DFT results

## Cu3Co in R-3m
LDA results
remark: other calculations of this phase find no net moment
net moment per formula unit: 1.32 μB

## Cu$_2$Ge$_3$O$_8$ in C2/m, #12
r2SCAN results
net magnetic moment: 0.00 μB per formula unit

## As₂BrO₄Sm in No. 123
HSE06 results
remark: another spin order may be lower
magnetic moment: 5.00 μB/formula unit

## Ni2TeO in P4/mmm
PBE results
remark: not the ground state
total spin moment per formula unit: 1.03 μB

## Sr3Ru2O7 in I4/mmm
PBEsol results
net moment per formula unit: 3.45 μB

## CrMo$_2$Te$_2$Se$_4$ in Pc, #7
r2SCAN+rVV10 results
magnetic moment: 0.00 μB per formula unit

## NaAuTe in P2$_1$/m, #11
r2SCAN+rVV10 results
net magnetic moment per formula unit: 0.00 μB

## MnGe (manganese monogermanide) in P2$_1$3, #198
LDA results
remark: other calculations of this phase find no net moment
net moment: 2.12 μB per formula unit

## ThOsAl$_2$Si in I4mm, #107
r2SCAN results
magnetic moment: 0.00 μB per formula unit

## rutile vanadium dioxide in P4$_2$/mnm, #136
LDA results
net moment: 0.86 μB per formula unit

## Li$_4$Y$_2$GaSi in Pmma, #51
PBE results
magnetic moment: 0.00 μB/formula unit

## Al₂BiO₅ in No. 4
r2SCAN+rVV10 results
total spin moment per formula unit: 0.00 μB

## Heusler MnCo2Ga in Fm-3m
PBE results
net moment: 4.11 μB per formula unit

## Fe$_8$Co$_4$SiGe$_3$ in P$\bar{4}$3m, #215
HSE06 results
remark: another spin order may be lower
total magnetic moment per formula unit: 26.55 μB

## Sr2MnCl6 in P21/c
r2SCAN+U results
remark: the magnetic order is undecided
total spin moment: 0.00 μB per formula unit

## BiF5 in C2/c
r2SCAN+D4 results
total magnetic moment: 0.00 μB per formula unit